| Compound | Space group | System | Functional | Remark | Result |
|---|---|---|---|---|---|
| AgSbO3 | C2/m, no. 12 | T = 300 K | DFT (r2SCAN) | - | 100 × F_cubic/F_harmonic at classical thermal displacements 15; percentage contribution of four-phonon processes to the scattering of heat-carrying phonons 16; 100 × κC/(κP + κC) 9 |
| intermetallic YAuAl (001) | Pnma, no. 62 | terminated by Al over Au | DFT (r2SCAN) | - | direction-averaged surface stress (tensile positive) 1.5 N/m |
| amorphous Fe75.8B22Nb2Ag0.2 | - | - | DFT (r2SCAN) | a learned potential made the glass; this method failed its lab check | κL(300 K) 0.93 W m-1 K-1 |
| Pt4Al3GaGe4 | P-43m | - | DFT (r2SCAN) | - | ΔHf -0.63 eV per atom |
| intermetallic MnFe6Al5 | - | (010)-oriented film, ~12 Å thick ({110} of the parent cubic lattice), outermost Al replaced by Ga | DFT (PBEsol) | - | magnetization M 0.60 μ_B/atom |
| MgHfAs2 (magnesium hafnium arsenide) | R-3m, no. 166 | - | DFT (PBEsol) | - | ΔHf -0.77 eV per atom |
| MgCN2 | P63/mmc | electrons | HSE06 + spin-orbit coupling | - | Seebeck coefficient α for a doping density of 1e+18/cm³ at 600 K -666 μV/K; Seebeck coefficient α for a doping density of 1e+19/cm³ at 600 K -468 μV/K; Seebeck coefficient α for a doping density of 1e+20/cm³ at 600 K -274 μV/K; Seebeck coefficient α for a doping density of 1e+21/cm³ at 600 K -112 μV/K |
| intermetallic Y2Ir2Ag | Immm, no. 71 | - | DFT (r2SCAN) | - | stiffness coefficient c11 183 GPa; stiffness coefficient c12 119 GPa; stiffness coefficient c13 81.1 GPa; stiffness coefficient c22 182 GPa; stiffness coefficient c23 79.1 GPa; stiffness coefficient c33 188 GPa |